First-principles data

ZnAl2P2S (space group Pca21, no. 29)
functional: r²SCAN
unit-cell volume (24 atoms): 485.3 Å³

MgZn3Se4 (space group P-43m)
functional: r2SCAN+rVV10
conventional cell volume: 186.6 Å³
number of formula units Z: 1
volume per atom: 23.32 Å³

BaCd4Al12TeSe8S12 (space group Fmm2, no. 42)
functional: r2SCAN+rVV10
unit-cell volume (152 atoms): 3729 Å³

MoNbS4 (space group Cmmm, no. 65)
functional: r²SCAN
unit cell volume: 233.0 Å³
number of formula units Z: 2
volume per atom: 19.42 Å³

Co4InBi (space group P-6m2, no. 187)
functional: PBEsol
unit cell volume: 83.86 Å³
number of formula units Z: 1

La4ScSbSe2 (space group P2/m, no. 10)
functional: PBEsol
conventional cell volume (Z = 1): 236.9 Å³

Y2H2ClI3 (space group P3m1, no. 156)
functional: MACE-MPA-0+D3(BJ) (machine-learned potential)
cell volume: 194.0 Å³
number of formula units Z: 1

HfZrPtTe6 (space group P3m1, no. 156)
functional: r2SCAN+D3(BJ)
unit cell volume: 261.6 Å³
number of formula units Z: 1